Calculated properties

Formula & Space group & Case & Theory & Result & observed \\
\hline
HfSe$_{3}$(101) (P2$_{1}$/m)/Sb$_{2}$Se$_{3}$(100) (Pnma) & - & - & r²SCAN+rVV10 & work of separation 0.21 J/m²; shortest distance across 2.83 Å; interface dipole 0.28 eV & - \\
YCmS3 & Cmcm & - & r²SCAN & electron density of states mass 0.63 m_e; effective density of conduction states at 300 K 1.3e+19 per cm³; distance to the next conduction band of its spin 0.58 eV; hole mass 0.76 m_e; hole density of states mass 0.92 m_e; effective density of valence states at 300 K 2.2e+19 per cm³ & - \\
Zn0.75Mg0.25S/Cd0.6875Mg0.3125S on ZnSe(001) & - & - & HSE06 with spin–orbit coupling & electron barrier from the first layer into the second -0.714 eV; hole barrier from the first layer into the second 0.112 eV; calculated first layer's gap 3.283 eV; calculated second layer's gap 2.681 eV & - \\
Ni$_{2}$S$_{2}$ClI & Pmm2, no. 25 & - & vdW-DF-C09 & density of states within about 0.2 eV of the Fermi level 0.724 states/eV per atom & - \\
BaTi$_{2}$O$_{3}$F$_{4}$ & C2/m, no. 12 & - & r²SCANh & calculated least direct gap 4.43 eV; calculated band gap with spin-orbit coupling 3.99 eV; density 4.45 g/cm³; energy above competing phases 55 meV/atom & - \\
Li$_{3}$Ir & Pnma, no. 62 & - & r²SCAN & formation energy -0.14 eV per atom & - \\
CaTiF6 & Fm-3m & Ca 2p3/2 core level & HSE06 & binding energy from the valence band top 341.63 eV & - \\
B1 MgO & - & hydrogen at an interstitial site next to a missing magnesium atom & HSE06 & transition level above valence band (+1/0) 0.24 eV; transition level below conduction band (+1/0) 6.30 eV; transition level above valence band (0/-1) 0.72 eV; transition level below conduction band (0/-1) 5.83 eV; transition level above valence band (-1/-3) 6.51 eV; transition level below conduction band (-1/-3) 0.03 eV & - \\
Ir$_{3}$Ni & R$\bar{3}$m, no. 166 & - & PBEsol+DMFT & largest lasting moment of a d shell in the paramagnet 0.165 μB; largest instantaneous moment of a d shell 1.040 μB; mass enhancement of the quasiparticles 1.234 & - \\
Y$_{2}$ScRhGa$_{3}$Sn$_{2}$ & Amm2, no. 38 & - & r²SCAN & resistivity times mean free path along worst axis 30.6 ×10⁻¹⁶ Ω m² & - \\
Sc3Ag2Al2 & Cmmm & - & r²SCAN & formation energy -0.30 eV per atom & - \\
rock-salt TiN & Fm$\bar{3}$m, no. 225 & - & PBEsol & phonon-limited resistivity at 300 K 13.7 μΩ cm & resistivity = 21.7 μΩ cm (bulk) \\